DFT results

formula & space group & method & remark & result \\
\hline
V$_5$C$_3$As$_2$ & R$\bar{3}$m & DFT-PBE & - & unit cell volume (hexagonal axes) 339.6 Å³; number of formula units Z 3 \\
Chevrel-phase NpMo$_6$Se$_8$ & R$\bar{3}$ & DFT-PBEsol & - & unit cell volume (hexagonal axes) 877.8 Å³; number of atoms in the cell 45 \\
KYHfTiO$_6$ & P2$_1$/c & r²SCAN+rVV10 & - & cell volume 518.0 Å³; number of atoms in the cell 40 \\
Sc$_5$Ti$_2$B$_8$C$_2$H$_2$ & R$\bar{3}$m & DFT-r2SCAN & - & conventional cell volume (hexagonal axes) 564.3 Å³; number of atoms in the cell 57 \\
Ti2Cd & I4/mmm & DFT-HSE06 & - & unit-cell volume 109.4 Å³; number of atoms in the cell 6; volume per atom 18.24 Å³ \\
KAgBr2 & P2/m & r²SCAN+rVV10 & - & conventional cell volume 260.0 Å³; number of atoms in the cell 8 \\
AlGa$_2$N$_2$P & Imm2 & DFT-PBEsol & - & unit cell volume 164.2 Å³; number of atoms in the cell 12; volume per atom 13.68 Å³ \\
Ti3IrS8 & R-3m & r²SCAN+rVV10 & - & conventional cell volume (hexagonal axes, Z = 3) 695.5 Å³; volume per atom 19.32 Å³ \\
Mg$_4$Zn$_3$CdIn$_4$ & P$\bar{4}$3m & HSE12s & - & unit cell volume 278.3 Å³; number of formula units Z 1 \\
NbVTi4Si2C8 & Pm & PET-OMat-S (machine-learned potential) & - & unit cell volume (Z = 1) 198.9 Å³ \\
RaCa$_2$As$_2$ & P$\bar{3}$m1 & PET-MAD-S 1.6 (machine-learned potential) & - & volume of the unit cell 172.4 Å³; number of atoms in the cell 5 \\
Ti$_2$Br$_3$Cl$_5$ & P1 & vdW-DF-cx & - & cell volume (10 atoms) 265.2 Å³ \\
MgSn$_2$Sb$_3$ & P$\bar{3}$m1 & DFT-r2SCAN & - & conventional cell volume 167.7 Å³; number of formula units Z 1 \\
Se & P4$_2$/mnm & vdW-DF-cx & doubtful: the k-mesh, or the interpolation on it, may be too coarse & unit cell volume 102.7 Å³; number of atoms in the cell 4 \\
La$_2$PdPt & P2$_1$/m & DFT-r2SCAN & - & cell volume (Z = 2) 203.5 Å³ \\
Ti3VC2As2 & P3m1 & PET-OMAD-S (machine-learned potential) & - & volume of the unit cell (Z = 1) 100.4 Å³ \\